DFT results

[AM05] TaFe4Hg (F-43m), on the lattice of TaFe4Zn: average DOS within approximately ±0.2 eV of the Fermi level = 0.737 states/eV per atom, spin polarisation of the electronic states near the Fermi level = 2.06 %, highest spin magnetic moment among all atomic sites = 1.679 μ_B
[optPBE-vdW] Fe2Ni3Pd4 (C2/m): average DOS within approximately ±0.2 eV of the Fermi level = 1.007 states/eV per atom, spin polarisation of the electronic states near the Fermi level = -69.22 %, highest spin magnetic moment among all atomic sites = 2.984 μ_B
[MS2] MgPd5 (Cmmm): average DOS within approximately ±0.2 eV of the Fermi level = 0.963 states/eV per atom
[OFR2] Ta3GaC (Cmcm): average DOS within approximately ±0.2 eV of the Fermi level = 0.379 states/eV per atom
[PBEsol] MoWGe2Si2 (C2/m): average DOS within approximately ±0.2 eV of the Fermi level = 0.156 states/eV per atom, Hill shear modulus = 171.9 GPa, Young's modulus (Voigt–Reuss–Hill average) = 403.2 GPa, ħω_p (directional average) = 2.588 eV, direction-averaged ρλ = 43.04 10⁻¹⁶ Ω m², Poisson's ratio (Hill) = 0.173
[HSE06] platinum (Cmcm): average DOS within approximately ±0.2 eV of the Fermi level = 1.064 states/eV per atom, Fermi-surface average of vF = 7.221 10⁵ m/s
[LDA] Mg4ScRh5(110) (P4/mmm), 6.6 Å film: average DOS within approximately ±0.2 eV of the Fermi level = 0.942 states/eV per atom
[LDA] Nb2Ti4Mo3 (P-3m1): average DOS within approximately ±0.2 eV of the Fermi level = 1.496 states/eV per atom
[r2SCAN+rVV10] Nb6FeSb2 (P-62m), on the lattice of Zr6FeSb2: average DOS within approximately ±0.2 eV of the Fermi level = 0.827 states/eV per atom
[PBEsol] ZrMn2Zn3 (P4/mmm) (remark: not the ground state): average DOS within approximately ±0.2 eV of the Fermi level = 0.571 states/eV per atom, spin polarisation of the electronic states near the Fermi level = 10.55 %, highest spin magnetic moment among all atomic sites = 2.933 μ_B
[r2SCAN+D3(BJ)] Zr2TiNb6 (Fmmm), at 9 GPa: average DOS within approximately ±0.2 eV of the Fermi level = 1.454 states/eV per atom
[LDA] LaGaZn (C2/m): average DOS within approximately ±0.2 eV of the Fermi level = 0.532 states/eV per atom